Task: estimate the r²SCAN result for RePtB [R-3m].
Answer: volume of the unit cell (hexagonal axes) 218.0 Å³ and number of atoms in the cell 18

Q: What does r²SCAN give for the Ru-Rh-Ir-Pt compound RuRhIr2Pt2 [P2/m]?
A: The unit cell volume (Z = 2) is 172.4 Å³.

Task: estimate the HSE result for BaBi2Ca2OSr [I4mm].
Answer: cell volume V 424.4 Å³ and number of formula units Z 2

Task: estimate the r²SCAN result for CaHgGe [P63mc].
Answer: volume of the unit cell (Z = 2) 139.5 Å³ and volume per atom 23.25 Å³

Q: What does PET-OMat-S (machine-learned potential) give for Ni2Ge3 (nickel germanide) [P-3m1] (remark: doubtful: it relaxed to a cell whose proportions differ from the given one's by over 8%)?
A: The unit cell volume is 74.98 Å³ and the number of formula units Z is 1.

Q: What does GGA-PBEsol give for GdPdGa [P-62m]?
A: The unit cell volume (9 atoms) is 174.3 Å³ and the volume per atom is 19.37 Å³.

Task: estimate the r²SCAN result for Zr3MoRu2 [P4/mmm].
Answer: unit cell volume (6 atoms) 106.4 Å³ and volume per atom 17.73 Å³

Q: What does GGA-PBE give for SrAl2Si2 (strontium aluminum silicide) [P-3m1]?
A: The unit cell volume (5 atoms) is 114.2 Å³.

Q: What does LDA give for the Ba-Cd-Cu compound BaCdCu [P-6m2]?
A: The cell volume (3 atoms) is 79.25 Å³.

Task: estimate the GGA-PBEsol result for LuAcO3 (lutetium actinium oxide) [I4/mcm].
Answer: cell volume V 297.8 Å³ and number of atoms in the cell 20

Q: What does EAM (force field) give for B11 AgTi?
A: The volume of the unit cell is 70.80 Å³ and the number of formula units Z is 2.

Task: estimate the GGA-PBEsol result for Zr3Se (zirconium selenide) [Cmcm].
Answer: unit cell volume 321.1 Å³, number of formula units Z 4 and volume per atom 20.07 Å³

Q: What does r²SCAN give for Cu3S3SeV [R3m]?
A: The volume of the conventional unit cell (hexagonal axes, Z = 3) is 479.3 Å³ and the volume per atom is 19.97 Å³.

Q: What does LAK give for B3Cd4LuO10 [Cm]?
A: The conventional cell volume is 436.0 Å³ and the number of atoms in the cell is 36.

Task: estimate the r²SCAN result for Cs2AgInCl6 double perovskite [Fm-3m].
Answer: conventional cell volume 1162 Å³ and number of atoms in the cell 40

Task: estimate the r2SCAN+U result for LiV2Cl5 [C2221].
Answer: cell volume V 676.8 Å³, number of formula units Z 4 and volume per atom 21.15 Å³

Task: estimate the r²SCAN result for the V-Mo-Fe compound V3Mo2Fe [P4/mmm].
Answer: cell volume (6 atoms) 82.98 Å³

Q: What does r²SCAN give for Cs3HO8S2 [C2/m]?
A: The cell volume is 507.4 Å³ and the number of formula units Z is 2.

Task: estimate the r²SCAN result for CaCo2Ge2 (calcium cobalt germanide) [I4/mmm].
Answer: volume of the unit cell 159.2 Å³, number of atoms in the cell 10 and volume per atom 15.92 Å³

Task: estimate the PET-OMat-S+D3(BJ) (machine-learned potential) result for wurtzite zinc telluride [P63mc].
Answer: unit cell volume 112.9 Å³, number of formula units Z 2 and volume per atom 28.22 Å³

Task: estimate the PET-MAD-S 1.6 (machine-learned potential) result for CNNbTa [R3m].
Answer: unit cell volume (hexagonal axes) 133.6 Å³ and number of atoms in the cell 12

Q: What does r2SCAN+rVV10 give for KSmTe2 (potassium samarium telluride) [R-3m]?
A: The unit-cell volume (hexagonal axes, Z = 3) is 432.4 Å³ and the volume per atom is 36.03 Å³.

Q: What does r²SCAN give for GeSi3TaTi [C222]?
A: The unit cell volume (Z = 4) is 351.5 Å³.

Task: estimate the GGA-PBEsol result for fluorite HfH2 [Fm-3m].
Answer: cell volume (12 atoms) 102.4 Å³

Task: estimate the GGA-PBE result for the Co-Ag compound Co3Ag [Pm-3m].
Answer: volume of the unit cell (Z = 1) 50.53 Å³

Task: estimate the r2SCAN+U result for KAgPuBr6 (potassium silver plutonium bromide) [P-31c].
Answer: unit cell volume 653.9 Å³ and number of atoms in the cell 18

Q: What does r²SCAN give for Pb2CdSnTe4 (lead cadmium tin telluride) [I4/mmm]?
A: The unit cell volume (Z = 4) is 1042 Å³.

Q: What does rev-vdW-DF2 give for silver(I) tricyanomethanide (AgC4N3) [Ima2]?
A: The unit cell volume (32 atoms) is 489.8 Å³.

Q: What does GGA-PBE give for the Ag-Cu-Pb compound AgCu5Pb2 [Amm2]?
A: The volume of the conventional unit cell is 272.4 Å³ and the number of atoms in the cell is 16.

Q: What does N12 give for ZnAgIn [P4/nmm]?
A: The cell volume V (Z = 2) is 111.5 Å³ and the volume per atom is 18.58 Å³.

Task: estimate the EAM (force field) result for the Ti-Pd compound Ti5Pd2 [I4/mmm] (remark: doubtful: it relaxed to a cell whose proportions differ from the given one's by over 8%).
Answer: volume of the unit cell 240.5 Å³ and number of formula units Z 2

Q: What does GFN1-xTB (tight binding) give for NbTi3N4 [P4/mmm]?
A: The volume of the unit cell (Z = 1) is 68.41 Å³ and the volume per atom is 8.551 Å³.